DFT results

When CaRuBH [P4/nmm] is calculated with r2SCAN, the unit cell volume (Z = 2) is 117.9 Å³.
When bismuth dioxide [P42/mnm] is calculated with LAK, the unit cell volume is 95.14 Å³, the number of atoms in the cell is 6 and the volume per atom is 15.86 Å³.
We ran r2SCAN on lithium silver antimonide (Li2AgSb) [F-43m] and found that its volume of the conventional unit cell (Z = 4) is 289.4 Å³ and its volume per atom is 18.09 Å³.
When Hf2CuZn intermetallic [Fm-3m] is calculated with r2SCAN, the cell volume V is 276.6 Å³ and the number of atoms in the cell is 16.
When Zr2TiTe6 [R-3] is calculated with r2SCAN+rVV10, the unit-cell volume (hexagonal axes, Z = 3) is 803.4 Å³.
We ran rev-vdW-DF2 on SnGeBi4Te8 [Cm] and found that its conventional cell volume is 936.3 Å³ and its number of atoms in the cell is 28.
When Ga4Al4P3As5 [Cm] is calculated with PBEsol, the volume of the unit cell is 697.8 Å³ and the number of atoms in the cell is 32.
When W2SSe3 [P3m1] is calculated with PET-OMat-S+D3(BJ) (machine-learned potential), the volume of the conventional unit cell (6 atoms) is 116.1 Å³.
We ran r2SCAN+rVV10 on potassium hafnium sulfide (KHfS3) [C2/c] and found that its unit cell volume is 1034 Å³, its number of atoms in the cell is 40 and its volume per atom is 25.84 Å³.
When Ca2Sr2SiGe [P-4m2] is calculated with PBEsol, the volume of the unit cell (6 atoms) is 198.0 Å³.
When Zr2WMo intermetallic [P4mm] is calculated with WC, the unit-cell volume is 73.91 Å³ and the number of formula units Z is 1.
When hafnium zirconium tin nitride (HfZrSnN) [P-6m2] is calculated with r2SCAN, the unit cell volume (Z = 2) is 135.7 Å³.
We ran r2SCAN on Ce2CrN3 [Immm] and found that its cell volume is 163.7 Å³ and its number of atoms in the cell is 12.
We ran PBE on nickel monoiodide [Fm-3m] and found that its volume of the unit cell (8 atoms) is 164.2 Å³ and its volume per atom is 20.52 Å³.
When potassium scandium antimonide (K3ScSb2) [Ibam] is calculated with r2SCAN+rVV10, the unit-cell volume is 940.1 Å³, the number of formula units Z is 4 and the volume per atom is 39.17 Å³.
We ran rVV10 on germanium selenide [Pmn21] and found that its cell volume (4 atoms) is 98.26 Å³.
We ran PBE+D3(BJ) on β-gallium selenide [P63/mmc] and found that its volume of the unit cell (8 atoms) is 196.2 Å³.
When silver copper scandium sulfide (AgCuSc2S4) [I-42m] is calculated with r2SCAN, the unit cell volume (Z = 2) is 357.5 Å³.
We ran r2SCAN on Ca3YAl8 intermetallic [P3m1] and found that its volume of the unit cell is 250.7 Å³, its number of formula units Z is 1 and its volume per atom is 20.89 Å³.
We ran r2SCAN on rubidium strontium tantalum oxide (Rb2SrTa2O7) [I4/mmm] and found that its conventional cell volume (24 atoms) is 361.0 Å³.
We ran r2SCAN on FeGeN2 [P63/mmc] and found that its volume of the conventional unit cell (Z = 2) is 81.53 Å³.
When Cd3SSeTe [P3m1] is calculated with Stillinger-Weber (force field), the unit cell volume is 171.8 Å³ and the number of atoms in the cell is 6.
When lanthanum silver oxysulfide [Cmme] is calculated with WC, the unit cell volume is 305.2 Å³ and the number of atoms in the cell is 16.
When Ba2AgAl intermetallic [R3m] is calculated with SOGGA, the cell volume V (hexagonal axes) is 473.9 Å³, the number of formula units Z is 3 and the volume per atom is 39.49 Å³.
When barium gadolinium silver telluride (BaGdAgTe3) [Cmcm] is calculated with PBE+U, the conventional cell volume is 800.2 Å³, the number of atoms in the cell is 24 and the volume per atom is 33.34 Å³.
When indium gallium tantalum oxide (InGaTa2O8) [Cm] is calculated with HSE06, the unit-cell volume (24 atoms) is 320.5 Å³ and the volume per atom is 13.36 Å³.
We ran LDA on RbTlSn2Cl6 [R3] (remark: doubtful: it relaxed to a cell whose proportions differ from the given one's by over 8%) and found that its conventional cell volume (hexagonal axes) is 844.1 Å³ and its number of formula units Z is 3.
When AgGaAlP5 [I-4] is calculated with r2SCAN, the unit cell volume (Z = 2) is 317.1 Å³.
When B1 titanium carbide is calculated with PBE, the unit cell volume (Z = 4) is 81.51 Å³.
When BaGa3Al intermetallic [I4mm] is calculated with WC, the cell volume (10 atoms) is 223.5 Å³ and the volume per atom is 22.35 Å³.
When potassium barium gadolinium oxide (K2BaGd2O5) [R3m] is calculated with r2SCAN, the cell volume (hexagonal axes, Z = 3) is 528.3 Å³.
We ran EAM (force field) on AlCu intermetallic [P-1] and found that its cell volume is 134.4 Å³ and its number of atoms in the cell is 10.